Computed values

According to DFT (r2SCAN), a silicon substitutional on aluminum (Si<sub>Al</sub>) (next to 8 Al, 2 Sc and 2 Ti) in tetragonal ScTiAl<sub>6</sub> (P4/mmm) (substitution level 1/24) has a density of states within about 0.4 eV of the Fermi energy of 0.420 states/eV per atom.
At the MS0 level, TiVNi2Si4 (P4/mmm) (P4/mmm order with 33% unlike pairs) shows a density of states within about 0.4 eV of the Fermi energy of 0.494 states/eV per atom, a spin polarisation near the Fermi level of 7.98 % and a largest single-site spin moment (m<sub>max</sub>) of 0.988 μ_B.
At the PBEsol+SOC level, AlB2-type ScB<sub>2</sub> shows a density of states within about 0.4 eV of the Fermi energy of 0.295 states/eV per atom.
According to hybrid DFT (HSE06), Mn substituting for Sc in ScAl2Si2 (P-3m1) (16.7% Mn) (remark: doubtful: the k-mesh, or the interpolation on it, may be too coarse) has a density of states within about 0.4 eV of the Fermi energy of 0.260 states/eV per atom.
At the optB88-vdW level, ZrTi5S8 (Cmmm) (+1.5% uniaxial strain along [001]) shows a density of states within about 0.4 eV of the Fermi energy of 0.760 states/eV per atom.
At the DFT (r2SCAN) level, a palladium substitutional on platinum (Pd<sub>Pt</sub>) (site 2 of 3) in rhombohedral La<sub>3</sub>Pt<sub>4</sub> (R-3) (substitution level 1/16) shows a density of states within about 0.4 eV of the Fermi energy of 0.487 states/eV per atom.
At the hybrid DFT (HSE06) level, La2Ni3Pd3Au (Cm) shows a density of states within about 0.4 eV of the Fermi energy of 0.390 states/eV per atom.
At the optB88-vdW level, a niobium substitutional on lanthanum (Nb<sub>La</sub>) in orthorhombic La<sub>2</sub>Cu<sub>2</sub>O<sub>5</sub> (Pbam) (substitution level 1/8) shows a density of states within about 0.4 eV of the Fermi energy of 0.223 states/eV per atom.
At the MS-B86bl level, monoclinic Ge<sub>5</sub>C (P2<sub>1</sub>) shows a density of states within about 0.4 eV of the Fermi energy of 0.288 states/eV per atom.
At the optB88-vdW level, orthorhombic Hf<sub>2</sub>PdSi<sub>2</sub> (Immm) shows a density of states within about 0.4 eV of the Fermi energy of 0.552 states/eV per atom.
According to DFT-PBEsol, HfZrZn12In2 (I4/mmm) (on the lattice of HfZrPd12In2) has a density of states within about 0.4 eV of the Fermi energy of 0.434 states/eV per atom.
At the DFT (r2SCAN) level, a gallium substitutional on zinc (Ga<sub>Zn</sub>) in tetragonal LaPt<sub>2</sub>Zn<sub>2</sub> (I4/mmm) (10% Ga substitution) shows a density of states within about 0.4 eV of the Fermi energy of 0.443 states/eV per atom.
According to HSE12s, a gallium substitutional on antimony (Ga<sub>Sb</sub>) in hexagonal ZrPd<sub>2</sub>Sb (P6<sub>3</sub>/mmc) (substitution level 1/8) has a density of states within about 0.4 eV of the Fermi energy of 0.435 states/eV per atom.
According to vdW-DF-C09, orthorhombic CoNiSi (Pnma) has a density of states within about 0.4 eV of the Fermi energy of 0.790 states/eV per atom.
At the AM05 level, a tantalum substitutional on titanium (Ta<sub>Ti</sub>) in cubic TiMo<sub>3</sub> (Fm-3m) (substitution level 1/8) shows a density of states within about 0.4 eV of the Fermi energy of 0.782 states/eV per atom.
According to DFT (LDA), tetragonal CaLa<sub>2</sub>SnN (P4/mmm) has a density of states within about 0.4 eV of the Fermi energy of 0.475 states/eV per atom.
According to BEEF-vdW, V2CrMo2 (I4mm) has a density of states within about 0.4 eV of the Fermi energy of 0.739 states/eV per atom and an alloy formation enthalpy from the I4/mmm parent compounds V<sub>2</sub>Cr<sub>3</sub> and V<sub>2</sub>Mo<sub>3</sub> of 25.45 meV per atom.
At the LDA+U level, cubic SrPbCrReO<sub>6</sub> (F-43m) (remark: doubtful) shows a density of states within about 0.4 eV of the Fermi energy of 0.284 states/eV per atom, a spin polarisation near the Fermi level of -59.77 % and a largest single-site spin moment (m<sub>max</sub>) of 2.638 μ_B.
At the DFT-PBEsol level, monoclinic FePt<sub>2</sub>Ni<sub>2</sub> (C2/m) shows a density of states within about 0.4 eV of the Fermi energy of 1.215 states/eV per atom, a spin polarisation near the Fermi level of -39.75 % and a largest single-site spin moment (m<sub>max</sub>) of 2.752 μ_B.
At the DFT (r2SCAN) level, a neutral tungsten monovacancy (V<sub>W</sub>) in cubic K<sub>3</sub>WS<sub>4</sub> (I-43m) (32-atom simulation cell) (remark: doubtful: the average over energy may be far from the value at the Fermi level itself, and can even change the other way) shows a density of states within about 0.4 eV of the Fermi energy of 0.410 states/eV per atom.
At the DFT (LDA) level, Fe substituting for Pd in Mg3Pd3In (R-3m) (1 in 12) shows a density of states within about 0.4 eV of the Fermi energy of 0.430 states/eV per atom, a spin polarisation near the Fermi level of -19.79 %, a total spin moment m<sub>s</sub> of the cell of 1.756 μ_B and a largest single-site spin moment (m<sub>max</sub>) of 2.170 μ_B.
According to DFT-PBEsol, a neutral iron monovacancy (V<sub>Fe</sub>) (site 4 of 4) in monoclinic Fe<sub>4</sub>Co<sub>5</sub>Ni<sub>7</sub> (P2/m) (32-atom simulation cell) has a density of states within about 0.4 eV of the Fermi energy of 1.007 states/eV per atom, a spin polarisation near the Fermi level of -48.17 %, a total spin moment m<sub>s</sub> of the cell of 43.49 μ_B and a largest single-site spin moment (m<sub>max</sub>) of 2.748 μ_B.
At the HSE12s level, a magnesium substitutional on aluminum (Mg<sub>Al</sub>) in D0c Pt<sub>3</sub>Al (substitution level 1/8) shows a density of states within about 0.4 eV of the Fermi energy of 0.438 states/eV per atom.
At the DFT-PBEsol level, a scandium substitutional on calcium (Sc<sub>Ca</sub>) in tetragonal Ca<sub>2</sub>Ni<sub>3</sub>GaSi<sub>4</sub> (P-4m2) (substitution level 1/8) shows a density of states within about 0.4 eV of the Fermi energy of 0.386 states/eV per atom.
According to BEEF-vdW, an iron substitutional on manganese (Fe<sub>Mn</sub>) in orthorhombic MnAu<sub>3</sub>Cu<sub>4</sub> (Pmma) (substitution level 1/4) has a density of states within about 0.4 eV of the Fermi energy of 0.417 states/eV per atom, a spin polarisation near the Fermi level of -30.67 %, a total spin moment m<sub>s</sub> of the cell of 15.32 μ_B and a largest single-site spin moment (m<sub>max</sub>) of 3.867 μ_B.
According to DFT-PBEsol, MnFePtNi (Pmmm) (at 1.5 GPa) has a density of states within about 0.4 eV of the Fermi energy of 0.903 states/eV per atom and a largest single-site spin moment (m<sub>max</sub>) of 2.989 μ_B.
According to DFT (r2SCAN), neutral antisite tellurium on the hafnium sublattice (Te<sub>Hf</sub>) (3-fold site) in trigonal Hf<sub>3</sub>S<sub>4</sub>Te<sub>2</sub> (P-3m1) (36-atom simulation cell) has a density of states within about 0.4 eV of the Fermi energy of 0.146 states/eV per atom.
According to hybrid DFT (HSE06), AlIn2Sb3 (Imm2) has a density of states within about 0.4 eV of the Fermi energy of 0.274 states/eV per atom and an alloy formation enthalpy from the Cmcm parent compounds InSb and AlSb of 25.94 meV per atom.
According to DFT-PBEsol, orthorhombic Ti<sub>2</sub>As (Pnma) (using the Ti<sub>2</sub>P cell parameters) has a density of states within about 0.4 eV of the Fermi energy of 0.756 states/eV per atom.
At the DFT (LDA) level, monoclinic Pt<sub>3</sub>Si shows a density of states within about 0.4 eV of the Fermi energy of 0.335 states/eV per atom.
According to DFT-PBEsol, rhombohedral CrSnS<sub>2</sub> (R-3m) (up-up-down magnetic order) has a density of states within about 0.4 eV of the Fermi energy of 0.553 states/eV per atom, a spin polarisation near the Fermi level of 18.98 %, a largest single-site spin moment (m<sub>max</sub>) of 2.477 μ_B and an energy relative to the ferromagnetically initialized state of -0.851 meV per Cr atom.
At the hybrid DFT (HSE06) level, a nickel substitutional on copper (Ni<sub>Cu</sub>) (site 2 of 2) in tetragonal Cu<sub>3</sub>Sn (I4/mmm) (substitution level 1/24) shows a density of states within about 0.4 eV of the Fermi energy of 0.206 states/eV per atom.